Computed values

formula & symmetry & theory & remark & result & lab value \\
\hline
SnLi2O3 & No. 15 & DFT (r2SCAN) & - & density 5.15 g/cm³; cohesive energy 4.55 eV/atom & SnLi2O3 (β, C2/c): density 4.98 g/cm³ (single crystal, X-ray density, X-ray diffraction) \\
Ag44O15 & No. 111 & DFT (r2SCAN) & - & calculated band gap 0.0 eV & - \\
CoZr6As2 & No. 189 & phonons alone in r²SCAN, at 300 K & - & mean free path of electrons at 300 K in r2SCAN 2.9 nm & - \\
double perovskite AuBiCs2Br6 & - & r²SCAN+rVV10 & - & mean electron effective mass 0.23 electron masses & - \\
Mg5Na & No. 189 & DFT (r2SCAN) & doubtful & energy of mixing from Na and Mg in the P63/mmc structure 65.74 meV/atom & - \\
CsCuNi2S4 & Cmmm & DFT (r2SCAN) & - & calculated least direct gap 0.25 eV & - \\
Fe2ScGe2 & No. 57 & DFT (r2SCAN) & - & density 6.92 g/cm³; energy above competing phases 42 meV/atom; cohesive energy 4.59 eV/atom & - \\
Mg2CaAs2 & No. 164 & PET-OMAD-S (machine-learned potential) & - & mean lattice thermal conductivity at 300 K 5.284 W/(m K); lattice thermal conductivity across the c axis at 300 K 5.547 W/(m K); lattice thermal conductivity along the c axis at 300 K 4.758 W/(m K); mean lattice thermal conductivity at 300 K with a single isotope of each element 5.335 W/(m K) & - \\